r2SCAN meta-GGA predicts that FeNiO2 in R-3m (remark: another spin order may be lower) has a net moment of 6.0 μB/formula unit.
r2SCAN meta-GGA gives CaLa$_2$In$_3$ in P$\bar{3}$m1 a net moment of 0.00 μB/formula unit.
PBE+U predicts that Sr$_4$Fe$_6$SbO$_{12}$ in Fmm2 has a net moment of 0.00 μB/formula unit.
r2SCAN+rVV10 predicts that Li3TlCl2 in P-3m1 has a net moment of 0.00 μB/formula unit.
r2SCAN meta-GGA predicts that SrPuO$_4$ in C2/m (remark: the magnetic order is undecided) has a net moment of 2.00 μB/formula unit.
r2SCAN+rVV10 predicts that VNi$_3$P$_3$ in P2$_1$/m (remark: the magnetic order is undecided) has a net moment of 0.00 μB/formula unit.
r2SCAN meta-GGA predicts that NaCaScF6 in P312 has a net moment of 0.00 μB/formula unit.
r2SCAN+rVV10 predicts that cadmium oxalate in I4$_1$/amd has a net moment of 0.00 μB/formula unit.